Task: estimate the r²SCAN result for TiNb6Mo2 (space group C2/m, monoclinic).
Answer: E above hull 12 meV/atom, cohesive energy per atom 6.11 eV atom⁻¹, density of states at the Fermi energy 1.13 per eV per atom, unrenormalized Sommerfeld coefficient γ_0 24.03 mJ/(mol K²) and crystal density 8.50 g cm⁻³

Task: estimate the r²SCAN result for La2Ni4Sb3P (space group P-4m2, tetragonal).
Answer: E above hull 73 meV/atom, cohesive energy per atom 4.53 eV atom⁻¹, density of states at the Fermi energy 0.38 per eV per atom, unrenormalized Sommerfeld coefficient γ_0 8.9 mJ/(mol K²), crystal density 7.88 g cm⁻³ and formation energy with SOC -0.777 eV atom⁻¹

Q: What does r²SCAN give for VRh6Zn (space group P4/mmm, tetragonal)?
A: The E above hull is 28 meV/atom, the cohesive energy per atom is 5.15 eV atom⁻¹, the density of states at the Fermi energy is 1.06 per eV per atom, the unrenormalized Sommerfeld coefficient γ_0 is 20.00 mJ/(mol K²) and the crystal density is 11.24 g cm⁻³.

Q: What does r²SCAN+rVV10 give for MnRhTe4 (space group P2/m, monoclinic)?
A: The E above hull is 32 meV/atom, the cohesive energy per atom is 3.63 eV atom⁻¹, the density of states at the Fermi energy is 0.35 per eV per atom, the unrenormalized Sommerfeld coefficient γ_0 is 4.98 mJ/(mol K²), the crystal density is 7.35 g cm⁻³ and the formation energy with SOC is -0.413 eV atom⁻¹.

Q: What does r²SCAN give for Hf4PtN2 (space group Cmcm, orthorhombic)?
A: The E above hull is 34 meV/atom, the cohesive energy per atom is 7.31 eV atom⁻¹, the density of states at the Fermi energy is 0.43 per eV per atom, the unrenormalized Sommerfeld coefficient γ_0 is 7.00 mJ/(mol K²), the crystal density is 14.65 g cm⁻³ and the formation energy with SOC is -1.489 eV atom⁻¹.

Task: estimate the r²SCAN result for Pd2AgGa8 (space group C2/m, monoclinic).
Answer: E above hull 103 meV/atom, cohesive energy per atom 3.22 eV atom⁻¹, density of states at the Fermi energy 0.28 per eV per atom, unrenormalized Sommerfeld coefficient γ_0 7.2 mJ/(mol K²) and crystal density 7.44 g cm⁻³

Task: estimate the r²SCAN result for La3Mg3Pd2Pt (space group P-62m, hexagonal).
Answer: E above hull 9 meV/atom, cohesive energy per atom 4.18 eV atom⁻¹, density of states at the Fermi energy 0.79 per eV per atom, unrenormalized Sommerfeld coefficient γ_0 16.65 mJ/(mol K²), crystal density 6.94 g cm⁻³ and formation energy with SOC -0.748 eV atom⁻¹

Task: estimate the r²SCAN result for La3RhGa3Sn2 (space group P-62m, hexagonal).
Answer: E above hull 86 meV/atom, cohesive energy per atom 4.36 eV atom⁻¹, density of states at the Fermi energy 0.42 per eV per atom, unrenormalized Sommerfeld coefficient γ_0 8.82 mJ/(mol K²), crystal density 7.18 g cm⁻³ and formation energy with SOC -0.780 eV atom⁻¹

Q: What does r²SCAN give for NiPdIO6 (space group P42nm)?
A: The E above hull is 51 meV/atom, the cohesive energy per atom is 3.52 eV atom⁻¹, the density of states at the Fermi energy is 0.24 per eV per atom, the unrenormalized Sommerfeld coefficient γ_0 is 5.22 mJ/(mol K²), the crystal density is 6.50 g cm⁻³ and the formation energy with SOC is -0.504 eV atom⁻¹.

Q: What does r²SCAN give for Ho2OsB6 (space group Pbam, orthorhombic) (remark: 4f levels left out)?
A: The E above hull is 0.0 meV/atom, the density of states at the Fermi energy is 0.07 per eV per atom, the unrenormalized Sommerfeld coefficient γ_0 is 1.44 mJ/(mol K²), the crystal density is 10.22 g cm⁻³ and the formation energy with SOC is -0.752 eV atom⁻¹.

Q: What does r²SCAN give for CrMn3 (space group P-4m2, tetragonal)?
A: The E above hull is 118 meV/atom, the cohesive energy per atom is 3.17 eV atom⁻¹, the density of states at the Fermi energy is 0.50 per eV per atom, the unrenormalized Sommerfeld coefficient γ_0 is 4.72 mJ/(mol K²) and the crystal density is 6.12 g cm⁻³.

Q: What does r²SCAN give for BaSr2CaAu (space group P4/mmm, tetragonal)?
A: The E above hull is 27 meV/atom, the cohesive energy per atom is 2.58 eV atom⁻¹, the density of states at the Fermi energy is 0.88 per eV per atom, the unrenormalized Sommerfeld coefficient γ_0 is 10.40 mJ/(mol K²), the crystal density is 3.96 g cm⁻³ and the formation energy with SOC is -0.358 eV atom⁻¹.